Computed values

When orthorhombic Y₃Mg₂Pt₃In (Amm2, #38) is calculated with DFT (r2SCAN), the field gradient Vzz (Mg) is 0.85 ×10²¹ V/m², the field gradient's asymmetry (Mg) is 0.40, the quadrupole coupling size (Mg) is 4.07 MHz, the highest NQR line (Mg) is 1.19 MHz, the field gradient Vzz (In) is 3.40 ×10²¹ V/m² and the field gradient's asymmetry (In) is 0.35.
We ran DFT (r2SCAN) on orthorhombic ScRuCuAl (Pmmm, #47) and found that its states at the Fermi level per eV per atom of its element (Sc 3d) is 0.49, its states at the Fermi level per eV per atom of its element (Ru 4d) is 0.54, its states at the Fermi level per eV per atom of its element (Cu 3d) is 0.12 and its states at the Fermi level per eV per atom of its element (Al 3p) is 0.29.
We ran DFT (r2SCAN) on orthorhombic Cd₂BeO₃ (Cmc2₁, #36) and found that its hole mass (along c) is 0.78 m_e, its hole mass (along b) is 2.2 m_e and its hole mass (along a) is 7.5 m_e.
We ran r2SCAN+rVV10 on monoclinic C₉H₆Cu₃O₉ (P2₁/m, #11) and found that its gap slope with pressure is -6.7 meV/GPa, its calculated gap slope with log volume is 0.18 eV, its calculated least direct gap slope with log volume is 2.06 eV, its log moment slope with log volume is 0.09 and its hydrostatic bulk modulus is 27.2 GPa.
As measured, Sm3Ga5O12 (Ia-3d) has a Debye temperature of 510.5 K (garnet, 293 K, from elastic constants, from room-temperature elastic constants). When cubic samarium gallium garnet (Sm₃Ga₅O₁₂) (Ia3̄d, #230) is calculated with DFT (r2SCAN), the highest phonon frequency is 729 cm-1, the mean phonon frequency is 355 cm-1, the Debye temperature of the mean phonon frequency is 680 K, the widest phonon gap is 11 cm-1, the zero point energy is 66.0 meV/atom and the isochoric specific heat at 298 K is 0.387 J/(g K).
When rhombohedral Rb₄BeAsP (R3m, #160) is calculated with hybrid DFT (HSE06), the volume is 38 Å³/atom.
We ran DFT (r2SCAN) on tetragonal LiScTl₂ (P4/mmm, #123) and found that its unscreened plasma energy of free electrons is 5.46 eV, its least unscreened plasma energy over polarisations is 4.98 eV, its lowest plasmon is 11.21 eV, its plasmonic quality −ε1/ε2 at 633 nm is 0.29, its sunlight absorbed by an opaque piece is 37 % and its daylight through a 10 nm film is 20 %.
We ran hybrid DFT (HSE06) on Pb3HgTe4 (C2/c) (P1 order with 42% unlike pairs) (remark: doubtful: it includes the strain energy of another functional's geometry) and found that its energy relative to the C2/m order is -7.331 meV/atom.
We ran hybrid DFT (HSE06) on the hafnium–magnesium complex (Hf_Si–Mg_Si) in alpha-quartz silica (P3₂21, #154) (remark: the host may rearrange around Hf_Si–Mg_Si(0); the host may rearrange around Mg_Si(+1); a lower state of Mg_Si(+1) may be missing) and found that its binding energy (positive if they attract) (Fermi level at the valence band's top) is 0.82 eV.
We ran DFT (PBEsol) on orthorhombic LaInSb₂Te₆ (Imm2, #44) and found that its lowest optical phonon at the zone centre (negative if imaginary) is -36.58 cm⁻¹.
We ran r2SCAN+rVV10 on orthorhombic Sr₂ZnSbP (Cmc2₁, #36) (at 300 K) and found that its median speed (heat carriers along the worst direction) is 1.7 km/s and its median lifetime (heat carriers along the worst direction) is 21 ps.
We ran DFT (r2SCAN) on the (80-1) surface of LaMg3Zn2 (C2/m) (ending in LaMgZn over Mg4Zn2) and found that its surface energy is 1.0 J/m2.
We ran DFT (r2SCAN) on hexagonal NbReSi (P6̄2m, #189) and found that its mean Bader basin volume (Nb) is 13.0 Å³, its mean Bader basin volume (Re) is 18.2 Å³ and its mean Bader basin volume (Si) is 13.4 Å³.
We ran DFT (r2SCAN) on the (110) surface of orthorhombic CaYO(BO₃) (Pnma, #62) and found that its surface energy is 0.9 J/m2.
When wurtzite germanium carbide is calculated with hybrid DFT (HSE06), the calculated band gap is 3.3 eV.
When half-Heusler MgAuSn (F4̄3m, #216) is calculated with DFT (r2SCAN), the states at the Fermi level is 0.33 per eV per atom.
We ran HSE06+D3(BJ) on monoclinic C₆H₈P₈S₈ (C2/m, #12) (at 3 GPa) and found that its calculated band gap is 0.0 eV.
When Ti2Cu2Al (P42/mnm) is calculated with DFT (r2SCAN), the volume is 14 Å³/atom.
When Ho5S7 (C2/m) is calculated with DFT (r2SCAN), the phonon-limited resistivity at 300 K is 74 μΩ cm.
When PtS (P42/mmc) is measured, the cohesive energy is 4.83 eV per atom, the density is 10.292 g/cm³ (cooperite, from unit cell) and the formation enthalpy is -19.86 kcal/mol (298 K). We ran DFT (r2SCAN) on tetragonal platinum(II) sulfide (PtS) (P4₂/mmc, #131) and found that its energy above hull is 0.0 meV/atom, its cohesive energy is 4.86 eV/atom, its density is 10.1 g/cm³ and its formation energy with spin-orbit coupling is -0.517 eV/atom.
We ran r2SCAN+rVV10 on tetragonal Sr₂TiO₄(001) covered by orthorhombic CaZrO₃(010) and found that its work of separation is 2.59 J/m², its shortest distance across is 2.17 Å and its interface dipole is 2.46 eV.
When Im-3m W(110) on Pbam Bi2Al4O9(001), fit 2 is calculated with r2SCAN+rVV10 (remark: this method failed a lab check: work of separation), the work of separation is 1.42 J/m².
We ran r2SCAN+rVV10 on monoclinic CoPd₂Te₆ (C2/m, #12) and found that its nearest neighbours (Co–Te) is 2.54 Å and its nearest neighbours (Pd–Te) is 2.69 Å.
We ran r2SCAN+U+rVV10 on monoclinic Mg₅VI₁₂ (C2/m, #12) and found that its largest spin moment within a sphere is 2.69 μB.